NaGdAg3Ir3(SO4)8 (C2, No. 5), (100) slab by r²SCAN => surface energy 0.43 J/m²
Ta2CrB2 (P4/mbm, No. 127), (201) slab, without spin polarization by r²SCAN+rVV10 => surface energy 3.87 J/m²
α-vanadium pentoxide, (001) slab, top layer O, then V by r²SCAN+rVV10 => surface energy 0.26 J/m²
lead(IV) sulfide (C2/c, No. 15), (20-3) slab by r²SCAN+rVV10 => surface energy 0.41 J/m²
Ca2Pd6Sb (Fm-3m, No. 225), (110) slab by r²SCAN => surface energy 1.10 J/m²
BiSb2Se4 (Cmcm), (012) surface by r²SCAN+rVV10 => surface energy 0.27 J/m²
ZnScGaO4 (R3m, No. 160), (11-20) slab by r²SCAN+rVV10 => surface energy 1.46 J/m²
Zr2InAl (I4/mmm, No. 139), (100) slab, slab thickness = 4.3 Å by GGA-PBEsol => surface energy 1.55 J/m²
Sr3LaZnRuO8 (Amm2, No. 38), (011) slab by r²SCAN (remark: may be polar) => surface energy 1.15 J/m²
Y2AgSe (Cmcm, No. 63), (001) slab, slab thickness = 6.2 Å by r²SCAN => surface energy 1.07 J/m²
tau4-FeAl3Si2 (Pbcn, No. 60), (010) slab, without spin polarization by r²SCAN => surface energy 1.50 J/m²
Sc2Fe3Al (P63/mmc, No. 194), (10-11) slab by r²SCAN => surface energy 1.96 J/m²